Task: estimate the r2SCAN result for tetragonal Mn<sub>4</sub>ZnMgS<sub>8</sub> in I-4m2.
Answer: frequency of the highest phonon mode 392 cm-1

Q: What does r2SCAN+rVV10 give for 2H-gallium antimonide?
A: The frequency of the highest phonon mode is 235 cm-1, the highest LO phonon frequency at Γ is 235 cm-1, the first moment of the normalized phonon density of states is 148 cm-1, the equivalent Debye temperature for the first phonon frequency moment is 283 K, the widest gap in the phonon density of states is 27 cm-1 and the zero-point energy (ZPE) is 27.5 meV per atom.
Experimentally, GaSb (F-43m) has a zone-centre LO phonon of 7.3 THz and a Debye temperature of 265 K (bulk value).

Task: estimate the r2SCAN result for tetragonal SnZn<sub>2</sub>GeAs<sub>4</sub> in I-4.
Answer: frequency of the highest phonon mode 268 cm-1, highest LO phonon frequency at Γ 268 cm-1, first moment of the normalized phonon density of states 166 cm-1, equivalent Debye temperature for the first phonon frequency moment 319 K, widest gap in the phonon density of states 0 cm-1 and zero-point energy (ZPE) 30.9 meV per atom

Q: What does r2SCAN give for villiaumite (sodium fluoride)?
A: The frequency of the highest phonon mode is 420 cm-1, the highest LO phonon frequency at Γ is 420 cm-1, the first moment of the normalized phonon density of states is 232 cm-1, the equivalent Debye temperature for the first phonon frequency moment is 446 K, the widest gap in the phonon density of states is 0 cm-1 and the zero-point energy (ZPE) is 43.2 meV per atom.
When it is measured, the zone-centre LO phonon is 414 cm⁻¹ (infrared reflectivity oscillator fit) and the Debye temperature is 492 K (cubic, single crystal).

Q: What does r2SCAN give for Zr2Ni2AlSb in I-42d?
A: The frequency of the highest phonon mode is 328 cm-1, the first moment of the normalized phonon density of states is 198 cm-1, the equivalent Debye temperature for the first phonon frequency moment is 381 K, the widest gap in the phonon density of states is 22 cm-1, the zero-point energy (ZPE) is 36.9 meV per atom and the constant-volume specific heat (Cv, 298 K) is 0.307 J/(g K).

Task: estimate the r2SCAN+rVV10 result for orthorhombic CdErCsTe<sub>3</sub> in Cmcm.
Answer: frequency of the highest phonon mode 176 cm-1, highest LO phonon frequency at Γ 176 cm-1, first moment of the normalized phonon density of states 89 cm-1, equivalent Debye temperature for the first phonon frequency moment 171 K, widest gap in the phonon density of states 0 cm-1 and zero-point energy (ZPE) 16.6 meV per atom

Task: estimate the r2SCAN result for rhombohedral ZrY<sub>2</sub>CaO<sub>6</sub> in R3.
Answer: frequency of the highest phonon mode 658 cm-1, highest LO phonon frequency at Γ 658 cm-1, first moment of the normalized phonon density of states 325 cm-1, equivalent Debye temperature for the first phonon frequency moment 623 K, widest gap in the phonon density of states 21 cm-1 and zero-point energy (ZPE) 60.4 meV per atom

Q: What does r2SCAN+U give for monoclinic V<sub>3</sub>Ca<sub>2</sub>O<sub>8</sub> in C2/m?
A: The frequency of the highest phonon mode is 795 cm-1, the highest LO phonon frequency at Γ is 794 cm-1, the first moment of the normalized phonon density of states is 375 cm-1, the equivalent Debye temperature for the first phonon frequency moment is 720 K, the widest gap in the phonon density of states is 0 cm-1 and the zero-point energy (ZPE) is 69.8 meV per atom.

Q: What does r2SCAN+rVV10 give for CuIn5Se8 in F-43m (remark: may be too low, without LO-TO splitting)?
A: The frequency of the highest phonon mode is 233 cm-1.

Task: estimate the r2SCAN+U result for cubic cesium hexafluoronickelate(IV) in Fm-3m.
Answer: frequency of the highest phonon mode 664 cm-1, highest LO phonon frequency at Γ 664 cm-1, first moment of the normalized phonon density of states 264 cm-1, equivalent Debye temperature for the first phonon frequency moment 506 K, widest gap in the phonon density of states 163 cm-1 and zero-point energy (ZPE) 49.1 meV per atom

Q: What does r2SCAN give for cubic germanium(IV) nitride in I-43d?
A: The frequency of the highest phonon mode is 884 cm-1, the highest LO phonon frequency at Γ is 884 cm-1, the first moment of the normalized phonon density of states is 476 cm-1, the equivalent Debye temperature for the first phonon frequency moment is 913 K, the widest gap in the phonon density of states is 232 cm-1 and the zero-point energy (ZPE) is 88.5 meV per atom.

Q: What does r2SCAN give for cubic SnMg<sub>6</sub>O<sub>8</sub> in Fm-3m?
A: The frequency of the highest phonon mode is 694 cm-1, the highest LO phonon frequency at Γ is 694 cm-1, the first moment of the normalized phonon density of states is 381 cm-1, the equivalent Debye temperature for the first phonon frequency moment is 731 K, the widest gap in the phonon density of states is 30 cm-1 and the zero-point energy (ZPE) is 70.8 meV per atom.

Q: What does r2SCAN+rVV10 give for rhombohedral Cr<sub>3</sub>GaZn<sub>2</sub>Te<sub>8</sub> in R-3m (remark: may be too low, without LO-TO splitting)?
A: The frequency of the highest phonon mode is 257 cm-1.

Q: What does r2SCAN give for tetragonal SnCaO<sub>2</sub>S in P4mm?
A: The frequency of the highest phonon mode is 728 cm-1, the highest LO phonon frequency at Γ is 680 cm-1, the first moment of the normalized phonon density of states is 297 cm-1, the equivalent Debye temperature for the first phonon frequency moment is 570 K, the widest gap in the phonon density of states is 0 cm-1 and the zero-point energy (ZPE) is 55.3 meV per atom.

Task: estimate the r2SCAN+U result for monoclinic BaCrAs<sub>2</sub>O<sub>8</sub> in C2/m.
Answer: frequency of the highest phonon mode 911 cm-1, first moment of the normalized phonon density of states 394 cm-1, equivalent Debye temperature for the first phonon frequency moment 756 K, widest gap in the phonon density of states 127 cm-1, zero-point energy (ZPE) 73.2 meV per atom and constant-volume specific heat (Cv, 298 K) 0.466 J/(g K)